Computed values

Calculations on CuPt2Ni7 in #2 with r2SCAN yield an average Bader volume of Ni of 10.6 Å3, an average Bader volume of Pt of 16.5 Å3 and an average Bader volume of Cu of 10.3 Å3.
Calculations on a (012)-oriented surface of SnGeS2 in #26 with r2SCAN yield an E_surf of 0.25 J/m².